With r2SCAN+rVV10, we obtain for C16H12Cl2CoN8 (P-1, triclinic) a bulk modulus of 20 GPa.
Calculations on ordered ZnS0.625Se0.25Te0.125 (P3m1, trigonal) with Stillinger-Weber (force field) yield a bulk modulus of 96 GPa.
Calculations on Co6C13O12S2 (Cc, monoclinic) with r2SCAN+rVV10 yield a bulk modulus of 11 GPa.
With r2SCAN+rVV10, we obtain for AuBO3 (P21/c, monoclinic) a bulk modulus of 81 GPa.
Calculations on La3Mg2Au3In (Amm2) with r2SCAN yield a bulk modulus of 67 GPa.
Calculations on Ca2VO4 (P21/c, monoclinic) with r2SCAN+U yield a bulk modulus of 101 GPa.
With r2SCAN, we obtain for Ti5Mn7 (P-3m1, trigonal) a bulk modulus of 63 GPa.
Calculations on Zr4Cu3Ga (Pmm2, orthorhombic) with r2SCAN yield a bulk modulus of 123 GPa.